DFT results

Calculations on rhombohedral Pd3Pt4Cu4 (R-3m) with r2SCAN yield a cell volume (hexagonal axes) of 461.3 Å³ and a number of atoms in the cell of 33.
Calculations on hexagonal Fe6InGaB (P-6) with LDA yield a cell volume (9 atoms) of 102.5 Å³.
With r2SCAN, we obtain for PrTa2Si2C (P4/mmm) a cell volume (Z = 1) of 104.1 Å³.
Calculations on IrO2 (P42/mnm) with r2SCAN yield a cell volume of 63.66 Å³ and a number of formula units Z of 2.
With PBE, we obtain for orthorhombic ordered Ta0.5Nb0.5B (Amm2) a cell volume (8 atoms) of 91.28 Å³.
With vdW-DF2, we obtain for hexagonal MnWIr6 (P-6m2) (remark: not the ground state) a cell volume of 124.8 Å³, a number of atoms in the cell of 8 and a volume per atom of 15.60 Å³.
With r2SCAN+D3(BJ), we obtain for cinnabar (HgS) (remark: doubtful) a cell volume (6 atoms) of 144.9 Å³ and a volume per atom of 24.15 Å³.
Calculations on GeSiO4 (C2221) with PBE yield a cell volume (24 atoms) of 365.3 Å³.
With HSE06, we obtain for Nb3Mo13 (Amm2) a cell volume of 504.8 Å³, a number of formula units Z of 2 and a volume per atom of 15.77 Å³.
With PBE+D3(BJ), we obtain for Se (P3121) a cell volume of 72.59 Å³ and a number of atoms in the cell of 3.
Calculations on trigonal K2TiN2 (P-3m1) with r2SCAN+SOC yield a cell volume (Z = 1) of 92.40 Å³.
With PBE+D3(BJ), we obtain for CuI (P3m1) a cell volume of 304.1 Å³ and a number of atoms in the cell of 12.
With PET-OMAD-S (machine-learned potential), we obtain for CaC2-type SrC2 a cell volume (Z = 2) of 110.6 Å³.
Calculations on orthorhombic ZrMnGe (Pnma) with PET-OMat-S (machine-learned potential) yield a cell volume (Z = 4) of 196.8 Å³.
Calculations on Sn2SSe (R-3m) with PET-OMAD-S (machine-learned potential) yield a cell volume (hexagonal axes) of 299.1 Å³ and a number of formula units Z of 3.
Calculations on monoclinic Na2Pt2CuAg (C2/m) with r2SCAN yield a cell volume of 210.7 Å³ and a number of atoms in the cell of 12.
Calculations on monoclinic NaV2O4 (C2/c) with rev-vdW-DF2 yield a cell volume of 314.2 Å³ and a number of formula units Z of 4.
With MACE-MPA-0 (machine-learned potential), we obtain for trigonal Cd6S2Se3Te (P31m) a cell volume of 357.3 Å³ and a number of atoms in the cell of 12.
Calculations on tetragonal ordered Sn0.5Ge0.5Te (P4/mmm) with SevenNet-l3i5 (machine-learned potential) yield a cell volume of 120.8 Å³ and a number of atoms in the cell of 4.
Calculations on monoclinic ScGa2In3N6 (Cm) with PET-MAD-S 1.6 (machine-learned potential) yield a cell volume (Z = 2) of 334.0 Å³.
Calculations on monoclinic AgAuPbO2 (C2/c) with SCAN+rVV10 yield a cell volume (Z = 4) of 346.2 Å³ and a volume per atom of 17.31 Å³.
With r2SCAN+rVV10, we obtain for triclinic C12H8CoN8 (P-1) a cell volume (58 atoms) of 586.4 Å³.
Calculations on tetragonal SrMoO4 (I4_1/amd) with r2SCAN yield a cell volume (Z = 4) of 403.8 Å³.
Calculations on Al2NP (P3m1) with vdW-DF yield a cell volume (4 atoms) of 63.23 Å³.
With PBEsol, we obtain for sinoite (Si2N2O) a cell volume of 236.8 Å³, a number of formula units Z of 4 and a volume per atom of 11.84 Å³.
Calculations on orthorhombic RuBi2 (Pnnm) with r2SCAN yield a cell volume of 144.4 Å³, a number of formula units Z of 2 and a volume per atom of 24.06 Å³.
With r2SCAN, we obtain for orthorhombic V3AlN (Cmcm) a cell volume (20 atoms) of 239.4 Å³.
With r2SCAN, we obtain for monoclinic Ag2MoO4 (Cm) a cell volume (14 atoms) of 199.5 Å³ and a volume per atom of 14.25 Å³.
With HSE06, we obtain for cubic Ca3Y (Pm-3m) a cell volume (Z = 1) of 162.5 Å³ and a volume per atom of 40.63 Å³.
Calculations on trigonal MoSTe (P-3m1) with PET-OMat-S+D3(BJ) (machine-learned potential) yield a cell volume of 124.0 Å³ and a number of atoms in the cell of 6.
With PBEsol, we obtain for tetragonal Rh5PtAu2Zn4 (I4/mmm) a cell volume (Z = 2) of 335.9 Å³.
With r2SCAN, we obtain for orthorhombic ZrPdAl2 (Cmcm) a cell volume (16 atoms) of 272.7 Å³.